r2SCAN+rVV10 run on Ag2GeTe4 [I-42m] finished: computed band gap E_g = 0.00 eV
hybrid DFT (HSE06) run on silver(I) perrhenate [I4_1/a] finished: computed band gap E_g = 3.61 eV
hybrid DFT (HSE06) run on MgPb2SnTe4 [P2/m] finished: computed band gap E_g = 0.40 eV
DFT (PBEsol) run on ordered Sn0.5Ge0.5Se0.125S0.125Te0.75 [Pm], (001) plane strained biaxially by -1% finished: computed band gap E_g = 0.17 eV